First-principles data

| Formula | Space group | Theory | max. AOFM for longitudinal acoustic waves [10⁻¹⁵ s³/kg] | Maximum Brillouin figure of merit n⁷p²/(ρv) [10⁻⁹ m² s/kg] | Pressure derivative of the average refractive index (dn/dP) [10⁻³ per GPa] | Maximum stress-optic constant C [per TPa] |
|---|---|---|---|---|---|---|
| Zr3GeO8 | I-42m | r2SCAN+rVV10 | 0.82 | 24.0 | -0.48 | 4.07 |
| zinc-blende GeSi | - | r2SCAN+rVV10 | 44.85 | 262.8 | -17.00 | 25.2 |